First-principles data

Compound, Symmetry, Case, Theory, Remark, Result
trigonal MoWSe₃S, P3m1, -, r2SCAN+rVV10, -, electron effective mass m* 0.62 m0
hexagonal strontium tantalum oxide SrTa₄O₁₁, P6₃22, -, HSE03, -, calculated Eg^dir 4.921 eV
stannite-type copper zinc germanium sulfide, -, -, GW (G₀W₀@r2SCAN), -, quasiparticle weight at the valence band maximum 0.70; Z_CBM 0.77
monoclinic calcium bismuth sulfide CaBi₄S₇, Cm, -, HSE06 with spin–orbit coupling, -, "ratio of electrical conductivity to relaxation time along the highest-conductivity axis at 600 K without doping 0.00038 ×10¹⁸ per Ω m s; ratio of electrical conductivity to relaxation time along the highest-conductivity axis at 900 K without doping 0.021 ×10¹⁸ per Ω m s; undoped electrical conductivity normalised by relaxation time τ (second principal axis, 600 K) 0.00029 ×10¹⁸ per Ω m s; undoped electrical conductivity normalised by relaxation time τ (second principal axis, 900 K) 0.014 ×10¹⁸ per Ω m s; undoped electrical conductivity over relaxation time along the third principal axis at 600 K 5.4e-05 ×10¹⁸ per Ω m s; undoped electrical conductivity over relaxation time along the third principal axis at 900 K 0.0021 ×10¹⁸ per Ω m s"
Cu3Zn7, C2/m, -, r²SCAN, -, average Cu Bader charge -0.18 e; average Zn Bader charge 0.08 e
triclinic Ga₂ZnSeTe₃, P1, "P1 configuration, 42% heteroatomic pairs", HSE, -, calculated energy band gap 1.7 eV
hexagonal scandium manganese phosphide ScMn₆P₄, P6̄m2, -, r²SCAN, -, maximum sphere-projected spin moment 2.87 Bohr magnetons
monoclinic intermetallic Ta₄In, C2/m, -, r²SCAN, "metallic, and in good metals electrons carry most of the heat", Pugh ratio (K/G) 2.91; longitudinal sound velocity vL 4.15 km/s; transverse speed of sound 2.02 km/s; mean sound velocity vm 2.27 km/s; Debye temperature θD 254 K; minimum lattice thermal conductivity 0.65 W/(m K)
trigonal potassium tellurite, P3̄, "Ba incorporated on the K sublattice, at (0, 0, 0), Wyckoff 1a", r2SCAN with HSE06 band edges, further charges may be stable, number of unpaired electrons per defect of charge +1 0.00; number of unpaired electrons per defect of charge 0 1
tetragonal intermetallic Sc₂CoAl₈, P4/mmm, -, G₀W₀@r2SCAN, -, G0W0 electron lifetime at 2 eV 9.7 fs; G₀W₀ IMFP for 2 eV electrons 3.6 nm; G₀W₀ IMFP for 5 eV electrons 0.8 nm; G0W0 quasiparticle lifetime of holes 2 eV below the Fermi level 6.8 fs; G0W0 hole inelastic mean free path at 2 eV 2.2 nm
cubic intermetallic Cr₂Co, Fd3̄m, biaxially strained by -0.5% in the (111) plane, PET-MAD-S 1.6 (machine-learned potential), -, lowest optical phonon frequency at Γ (imaginary shown as negative) 140.3 cm-1
rocksalt rubidium hydride, Fm3̄m, Sr incorporated on the Rb sublattice, HSE, -, ε(0/+1) − Ev 3.77 eV; Ec − ε(0/+1) 0.13 eV
orthorhombic NiSbF, Pmmn, "(100) slab, outermost layer a half layer of NiSbF, subsurface NiSbF", r²SCAN, -, surface formation energy 0.4 J m⁻²
tetragonal protactinium diphosphide, P4/nmm, -, r²SCAN, -, Drude plasma frequency 4.22 eV; RMS Fermi velocity 5.37 ×10⁵ m/s; electrical resistivity times electron MFP 16.0 ×10⁻¹⁶ Ω m²; minimum plasma frequency 1.69 eV; highest plasma frequency ωp in any direction 5.03 eV; ρλ product along the best axis 11.7 ×10⁻¹⁶ Ω m²
orthorhombic ZrSi₂C₃, Imm2, -, r²SCAN, -, orientationally averaged effective hole mass (harmonic average) 0.813 m0
orthorhombic potassium triselenide, Cmc2₁, electron carriers, r2SCAN with spin–orbit coupling, "The undoped crystal's own electrons and holes change the coefficient by 10 μV/K or more up to 10¹⁸ per cm³ at 900 K, and the second set's often at heavier doping and lower temperature too. Those values hang on the gap, and on giving electrons and holes the same relaxation time. r2SCAN usually makes a gap too narrow. HSE06 gives these bands a gap of 1.49 eV", thermoelectric power (TEP) at room temperature with doping of 1e+18 per cubic centimetre -488 uV/K; thermoelectric power (TEP) at room temperature with doping of 1e+19 per cubic centimetre -293 uV/K; thermoelectric power (TEP) at room temperature with doping of 1e+20 per cubic centimetre -122 uV/K; thermoelectric power (TEP) at room temperature with doping of 1e+21 per cubic centimetre -20 uV/K
Sc3TaN4, Cmmm, -, PBEsol with the coupling to phonons, -, electronic specific heat coefficient γ 6.15 mJ/(mol K²)
tetragonal intermetallic Zr₄RhCu, I422, -, r²SCAN, -, interband ε2 at 3 eV 15; interband ε2 at 5 eV 9.1
orthorhombic intermetallic NbCo₆Al₅, Cmmm, -, r²SCAN, -, elastic constant C44 130 GPa; elastic constant C55 135 GPa; elastic constant C66 78.2 GPa
MgNbPd6, P4/mmm, "(101) surface, ending in 2 Pd over NbPd", r²SCAN, -, electron work function 4.3 eV
monoclinic sodium nickel fluoride Na₂NiF₅, C2/c, -, r2SCAN+U, -, E above hull 9 meV per atom; density 3.30 g cm⁻³
antiperovskite InLa₃N, -, -, r²SCAN, -, average DOS within approximately ±0.4 eV of the Fermi level 0.481 states/eV per atom; Voigt–Reuss–Hill shear modulus 45.71 GPa; Young's modulus E in the Hill approximation 112.6 GPa; elastic modulus C11 134.2 GPa; elastic modulus C12 37.65 GPa; elastic modulus C44 44.07 GPa
tetragonal SnCs₂Cl₅Br, I4mm, -, GGA-PBEsol, -, cell volume per atom 31 Å³/atom
monoclinic Ce₃CCl₅, C2/c, -, r2SCAN+U, -, average Ce Bader charge 1.88 e; average C Bader charge -1.83 e; average Cl Bader charge -0.76 e
chalcopyrite ZnGeSb₂, -, biaxially strained by -1.5% in the (001) plane, DFT-LDA, -, lowest optical phonon frequency at Γ (imaginary shown as negative) 50.25 cm-1
In₄Sn₃O₁₂(001) on top of CdAs₂(100), -, -, r2SCAN+rVV10 with HSE06 band edges, -, valence band offset Ev(film) − Ev(substrate) -2.89 eV; conduction band offset Ec(film) − Ec(substrate) -1.02 eV
alpha-tantalum hemicarbide, P3̄m1, -, r2SCAN with spin–orbit coupling, "The undoped crystal's own electrons and holes change the coefficient by 10 μV/K or more up to 10²¹ per cm³ at 300 K, up to 10²¹ at 600 K and up to 10²¹ at 900 K, and the second set's often at heavier doping and lower temperature too. Those values, of which some even have their sign reversed, hang on the overlap, and on giving electrons and holes the same relaxation time. r2SCAN can close a real gap. HSE06 gives these bands no gap", ratio of a-axis electrical conductivity to relaxation time at room temperature without doping 160 ×10¹⁸ per Ω m s; ratio of a-axis electrical conductivity to relaxation time at 600 K without doping 170 ×10¹⁸ per Ω m s; ratio of a-axis electrical conductivity to relaxation time at 900 K without doping 170 ×10¹⁸ per Ω m s; intrinsic σ/τ along c at room temperature 220 ×10¹⁸ per Ω m s; intrinsic σ/τ along c at 600 K 220 ×10¹⁸ per Ω m s; intrinsic σ/τ along c at 900 K 220 ×10¹⁸ per Ω m s
tetragonal niobium carbide Nb₃C₂, P4/mbm, -, r²SCAN, -, lowest optical phonon frequency at Γ (imaginary shown as negative) 105.2 cm-1
rhombohedral lutetium cobalt oxide Lu₆CoO₁₂, R3̄, -, GGA-PBEsol, -, calculated energy band gap 0.0 eV
Rb2AuBr, R3m, -, PET-OMat-S (machine-learned potential), -, Voigt–Reuss–Hill shear modulus 5.34 GPa; Young's modulus E in the Hill approximation 13.61 GPa; elastic modulus C11 15.02 GPa; elastic modulus C12 7.18 GPa; elastic modulus C13 6.11 GPa; elastic modulus C33 22.62 GPa
trigonal bismuth aluminum tantalum oxide BiAlTaO₆, P312, -, r²SCAN, -, R(450 nm) 20 %; R(550 nm) 18 %; R(633 nm) 22 %; R(650 nm) 21 %
α-AgGaO2, R-3m, holes, r2SCAN with spin–orbit coupling, "The undoped crystal's own electrons and holes change the coefficient by 10 μV/K or more up to 10¹⁸ per cm³ at 900 K, and the second set's often at heavier doping and lower temperature too. Those values hang on the gap, and on giving electrons and holes the same relaxation time. r2SCAN usually makes a gap too narrow. HSE06 gives these bands a gap of 2.01 eV", thermoelectric power (TEP) at 900 K with doping of 1e+18 per cubic centimetre 641 uV/K; thermoelectric power (TEP) at 900 K with doping of 1e+19 per cubic centimetre 622 uV/K; thermoelectric power (TEP) at 900 K with doping of 1e+20 per cubic centimetre 426 uV/K; thermoelectric power (TEP) at 900 K with doping of 1e+21 per cubic centimetre 230 uV/K